Simulation summary

GFN1-xTB (tight binding) predicts that V2C [Fd-3m] has a unit-cell volume of 522.7 Å³, a number of atoms in the cell of 48 and a volume per atom of 10.89 Å³. r2SCAN+rVV10 gives cubic As1 N1 Sr3 [Pm-3m, cubic] a unit-cell volume (5 atoms) of 129.9 Å³. AM05 gives orthorhombic Al1 In3 P4 [Pmm2, orthorhombic] a unit-cell volume of 192.9 Å³ and a number of formula units Z of 1. HSE06 hybrid DFT predicts that tetragonal O4 Th1 V1 [I4₁/amd, tetragonal] has a unit-cell volume of 348.0 Å³ and a number of formula units Z of 4. r2SCAN+U predicts that rhombohedral Ca1 Fe2 La1 O6 [R-3, rhombohedral] has a unit-cell volume (hexagonal axes, 60 atoms) of 688.2 Å³. optB88-vdW predicts that rhombohedral Cd1 Se1 Te1 Zn1 [R3m, rhombohedral] has a unit-cell volume (hexagonal axes) of 360.3 Å³ and a number of formula units Z of 3. r2SCAN meta-GGA gives cubic Ac2 Li1 Ru1 [Fm-3m, cubic] a unit-cell volume of 433.4 Å³ and a number of atoms in the cell of 16. r2SCAN+D3(BJ) gives trigonal Mo1 Nb2 S8 W1 [P3m1, trigonal] a unit-cell volume of 223.6 Å³ and a number of atoms in the cell of 12.